When Ni3AuC (Pm-3m) is calculated with DFT-r2SCAN, the elastic constant (C11) is 350 GPa, the elastic constant (C12) is 158 GPa and the elastic constant (C44) is 59.1 GPa.
We ran r²SCAN+rVV10 on S4 Sn1 Ti1 (P2/m, #10) and found that its elastic constant (C46) is 2.0 GPa.
When Ag1 Bi2 In8 (C2/m, #12) is calculated with DFT-r2SCAN, the elastic constant (C44) is 6.6 GPa, the elastic constant (C55) is 5.0 GPa, the elastic constant (C66) is 5.3 GPa, the elastic constant (C15) is -5.8 GPa, the elastic constant (C25) is -0.7 GPa and the elastic constant (C35) is 0.5 GPa.
When cobalt digermanide (Cmce, #64) is calculated with DFT-r2SCAN, the elastic constant (C44) is 80.2 GPa, the elastic constant (C55) is 71.8 GPa and the elastic constant (C66) is 73.0 GPa.
We ran DFT-r2SCAN on CaPdZnGe2 (I-4m2) and found that its elastic constant (C11) is 144 GPa, its elastic constant (C12) is 37.8 GPa, its elastic constant (C13) is 64.1 GPa, its elastic constant (C33) is 162 GPa, its elastic constant (C44) is 37.9 GPa and its elastic constant (C66) is 25.2 GPa.
We ran r²SCAN+rVV10 on paraelectric antimony sulphoiodide and found that its elastic constant (C44) is 22.3 GPa, its elastic constant (C55) is 6.1 GPa and its elastic constant (C66) is 9.1 GPa.
When Bi1 Cl2 K1 O4 S1 (P2_12_12_1, #19) is calculated with DFT-r2SCAN, the elastic constant (C11) is 76.4 GPa, the elastic constant (C12) is 14.3 GPa, the elastic constant (C13) is 11.9 GPa, the elastic constant (C22) is 28.3 GPa, the elastic constant (C23) is 14.9 GPa and the elastic constant (C33) is 36.1 GPa.
We ran DFT-r2SCAN on Ir2 Sc1 Zr2 (Cmcm, #63) and found that its elastic constant (C11) is 232 GPa, its elastic constant (C12) is 128 GPa, its elastic constant (C13) is 115 GPa, its elastic constant (C22) is 246 GPa, its elastic constant (C23) is 107 GPa and its elastic constant (C33) is 234 GPa.
When Sr2PtAu (Amm2) is calculated with DFT-r2SCAN, the elastic constant (C44) is 22.0 GPa, the elastic constant (C55) is 28.8 GPa and the elastic constant (C66) is 31.5 GPa.
We ran r²SCAN+rVV10 on Ba1 Pt1 S6 (P-1, #2) and found that its elastic constant (C44) is 3.9 GPa, its elastic constant (C55) is 6.7 GPa, its elastic constant (C66) is 14.5 GPa, its elastic constant (C14) is 3.6 GPa, its elastic constant (C15) is -3.3 GPa and its elastic constant (C16) is -3.5 GPa.
When pyrochlore ytterbium digermanate is calculated with DFT-r2SCAN, the elastic constant (C11) is 406 GPa, the elastic constant (C12) is 128 GPa and the elastic constant (C44) is 121 GPa.
We ran DFT-r2SCAN on Co5 Ni1 Pt4 (Pmmm, #47) and found that its elastic constant (C44) is 123 GPa, its elastic constant (C55) is 32.9 GPa and its elastic constant (C66) is 125 GPa.
When Cr1 O6 P2 (C2/c, #15) is calculated with r²SCAN+U (remark: elastically unstable), the elastic constant (C11) is 116 GPa, the elastic constant (C12) is 70.9 GPa, the elastic constant (C13) is 39.4 GPa, the elastic constant (C22) is 99.7 GPa, the elastic constant (C23) is 35.4 GPa and the elastic constant (C33) is 201 GPa.
We ran DFT-r2SCAN on VFeRhGa (F-43m) and found that its elastic constant (C11) is 253 GPa, its elastic constant (C12) is 168 GPa and its elastic constant (C44) is 114 GPa.
When Au3 Ba6 O1 (Cmc2_1, #36) is calculated with DFT-r2SCAN, the elastic constant (C44) is 6.4 GPa, the elastic constant (C55) is 6.8 GPa and the elastic constant (C66) is 6.5 GPa.
We ran DFT-r2SCAN on disodium disilicate (P2_1/c, #14) and found that its elastic constant (C11) is 123 GPa, its elastic constant (C12) is 18.9 GPa, its elastic constant (C13) is 29.3 GPa, its elastic constant (C22) is 99.4 GPa, its elastic constant (C23) is 22.3 GPa and its elastic constant (C33) is 85.3 GPa.
We ran r²SCAN+U and HSE06 on Gd5 O12 V2 (C2, #5) and found that its elastic constant (C11) is 293 GPa, its elastic constant (C12) is 105 GPa, its elastic constant (C13) is 119 GPa, its elastic constant (C22) is 246 GPa, its elastic constant (C23) is 85.9 GPa and its elastic constant (C33) is 245 GPa.
When CaAu8Al4 (I4/mmm) is calculated with DFT-r2SCAN, the elastic constant (C11) is 184 GPa, the elastic constant (C12) is 91.0 GPa, the elastic constant (C13) is 79.6 GPa, the elastic constant (C33) is 147 GPa, the elastic constant (C44) is 17.3 GPa and the elastic constant (C66) is 42.2 GPa.
When Br3 Ca1 In1 (Cmcm, #63) is calculated with r²SCAN+rVV10, the elastic constant (C44) is 7.6 GPa, the elastic constant (C55) is 9.8 GPa and the elastic constant (C66) is 16.2 GPa.
When Ge1 Ni3 (P6_3/mmc, #194) is calculated with DFT-r2SCAN, the elastic constant (C11) is 338 GPa, the elastic constant (C12) is 157 GPa, the elastic constant (C13) is 144 GPa, the elastic constant (C33) is 370 GPa and the elastic constant (C44) is 47.8 GPa.
When Na1 O12 P3 Sn2 (R-3c, #167) is calculated with DFT-r2SCAN, the elastic constant (C11) is 225 GPa, the elastic constant (C12) is 103 GPa, the elastic constant (C13) is 76.3 GPa, the elastic constant (C33) is 135 GPa, the elastic constant (C44) is 65.1 GPa and the elastic constant (C14) is -6.0 GPa.
When F8 Fe2 Mn1 (I-42m, #121) is calculated with r²SCAN+U and HSE06, the elastic constant (C11) is 176 GPa, the elastic constant (C12) is 112 GPa, the elastic constant (C13) is 83.1 GPa, the elastic constant (C33) is 114 GPa, the elastic constant (C44) is 37.5 GPa and the elastic constant (C66) is 35.2 GPa.
We ran DFT-r2SCAN on Ag3 Au2 Mg3 (Pmmm, #47) and found that its elastic constant (C44) is 57.9 GPa, its elastic constant (C55) is 59.6 GPa and its elastic constant (C66) is 14.1 GPa.
When Bi1 Nb3 O9 (P2_1/m, #11) is calculated with DFT-r2SCAN, the elastic constant (C46) is -3.3 GPa.